[r²SCAN+rVV10] monoclinic PdSiS3 in C2/m: net magnetic moment per formula unit = 0.00 μB
[HISS] RhCo3Ni2Cu6 in I4/mmm (remark: another spin order may be lower): magnetic moment = 10.02 μB per formula unit
[r²SCAN] rhombohedral Zn3In2F8 in R-3m: total spin moment per formula unit = 0.00 μB
[LDA] rhombohedral Ni4Ga3Ge4 in R-3m: magnetic moment = 0.00 μB/formula unit
[N12] rhombohedral Zr3FeSe6 in R-3: net magnetic moment = 0.00 μB per formula unit
[MS2] orthorhombic La4Mn3FeSi4 in Pmm2 (remark: doubtful; another spin order may be lower): magnetic moment per formula unit = 5.90 μB
[r²SCAN] monoclinic AgOs(PO4)2 in C2/m: magnetic moment = 0.00 μB/formula unit
[r²SCAN] DyCuOSe in P4/nmm (remark: 4f moments left out): total spin moment per formula unit = 0.00 μB
[rev-vdW-DF2] orthorhombic MnVO4 in Cmmm: net moment per formula unit = 3.18 μB
[r²SCAN+rVV10] orthorhombic UTeBr in Pmmn: total spin moment per formula unit = 0.00 μB
[r²SCAN+rVV10] trigonal WBPS2 in P-3m1: net moment = 0.00 μB/formula unit
[optB86b-vdW] hexagonal MnPdNi6 in P-6m2 (remark: another spin order may be lower): net magnetic moment = 7.53 μB/formula unit
[r²SCAN] MnFe2Si3 in Cmmm (remark: the magnetic order is undecided): net moment = 0.50 μB per formula unit
[r²SCAN] orthorhombic Ni6Ge6P in Pmn2_1: net magnetic moment per formula unit = 0.00 μB
[r²SCAN] ScMoN2 in R-3m: total spin moment per formula unit = 0.00 μB
[r²SCAN] orthorhombic ScGe3N5 in Pnma: magnetic moment per formula unit = 0.00 μB
[r²SCAN] orthorhombic LaSn in Cmcm: net magnetic moment = 0.00 μB/formula unit
[vdW-DF2] rhombohedral VGaO3 in R-3 (remark: other calculations of this phase find no net moment): net moment per formula unit = 2.0 μB
[PBEsol] trigonal Ba2GeVS6 in P-3m1 (remark: another spin order may be lower): total magnetic moment = 1.0 μB per formula unit
[r²SCAN+U+rVV10] trigonal RbYVCl6 in P-31c: net magnetic moment = 3.00 μB/formula unit
[optB86b-vdW] rhombohedral Mg2RhCu3 in R-3m: total spin moment = 0.00 μB/formula unit
[HSE06] rhombohedral VIn3O6 in R3 (remark: other calculations of this phase find no net moment): net moment = 2.0 μB per formula unit
[r²SCAN] rhombohedral YCuF6 in R-3 (remark: other calculations of this phase find no net moment): magnetic moment = 2.0 μB/formula unit
[r²SCAN+rVV10] C14H9CuNO5 in P21: total spin moment = 1.00 μB per formula unit
[r²SCAN] orthorhombic Pt6FeCo5 in Immm: total spin moment per formula unit = 16.03 μB
[PBEsol+SOC] CrNiF6 in R-3: total magnetic moment = 0.00 μB/formula unit
[LDA] Mn8N in Fm-3m (remark: doubtful: the cell isn't fully relaxed): magnetic moment per formula unit = 0.28 μB
[HSE06] monoclinic Mn2PCl in Cm: total spin moment per formula unit = 0.00 μB
[r²SCAN] hexagonal TiCo3B2 in P6/mmm: net magnetic moment = 0.42 μB/formula unit
[r²SCAN] orthorhombic HoNiPb5 in Cmcm (remark: 4f moments left out): magnetic moment = 0.00 μB per formula unit
[r²SCAN] orthorhombic Hf3O3N2 in Cmcm: magnetic moment per formula unit = 0.00 μB
[r²SCAN+U] monoclinic Cs3Pu(PO4)2 in C2/m: magnetic moment = 5.00 μB per formula unit